Simulation summary

r2SCAN+rVV10 and r2SCAN gives ordered MoTe0.5Se1.5 (No. 187) (remark: signs depend on the cell's orientation) an e22 of -0.05 C m⁻².